DFT results

hybrid DFT (HSE06) gives neutral B_{i} in Sr2H3B5O11 (C2, #5) (supercell size: 42 atoms) a largest shift of a host atom of 1.578 Å.
DFT (r2SCAN) predicts that neutral N_{i} in Nb15In (Pm-3m, #221) (supercell size: 32 atoms) has a largest shift of a host atom of 0.412 Å.
DFT-PBEsol gives neutral Br_{Ir} in potassium hexabromoiridate(IV) (C2/m, #12) (supercell size: 36 atoms) a largest shift of a host atom of 0.948 Å.
r2SCAN+rVV10 predicts that neutral Ge_{i} in ordered GeS0.375Se0.625 (P1, #1) (supercell size: 32 atoms) has a largest shift of a host atom of 0.827 Å.